First-principles data

Within HSE, NaCrTe2 (Fd-3m) is found to have a calculated min. direct gap of 1.18 eV.
Within r²SCAN, V7Cr (#139) is found to have a lattice constant a of 4.181 Å, a c-axis length of 11.88 Å, a volumetric mass density of 6.536 g/cc and a ⟨d_NN⟩ of 2.552 Å.
TiCo4Rh (#216) was studied in r²SCAN, where its L* equals 80, its CIELAB red-green coordinate a* equals 5, its b* (CIELAB color) equals 1 and its CIELAB chroma C* equals 6.
Ca4PdZn3 (#25) was studied in r²SCAN, where its electronic density of states at the Fermi level N(E_F) equals 0.66 per eV per atom.
MgSnTeO6 (#163) was studied in r²SCAN, where its rms displacement of Mg along c at 298 K equals 0.083 Å, its rms vibrational amplitude of magnesium in a direction perpendicular to c at 298 K equals 0.061 Å, its rms displacement of Sn along c at 298 K equals 0.052 Å, its rms vibrational amplitude of tin in a direction perpendicular to c at 298 K equals 0.053 Å, its rms displacement of Te along c at 298 K equals 0.051 Å and its rms vibrational amplitude of tellurium in a direction perpendicular to c at 298 K equals 0.047 Å.
Within r2SCAN+rVV10 with HSE06 band edges, Fm-3m NbN(100) on Pnma GaO2H(100) (remark: this method failed a lab check: a barrier's change between two metals on one substrate) is found to have a Schottky barrier to the conduction band of 1.52 eV and a Schottky barrier to the valence band of 4.01 eV.
LiCaSn (#187) was studied in r²SCAN, where its Ca-3d N(E_F) per eV per Ca atom equals 0.29, its Sn-5s N(E_F) per eV per Sn atom equals 0.007 and its Sn-5p N(E_F) per eV per Sn atom equals 0.67.
Within r2SCAN+rVV10, P63/mmc Cr2AlC(0001) on F-43m ZnTe(110) (remark: this method failed a lab check: work of separation) is found to have a W_sep of 2.25 J/m^2.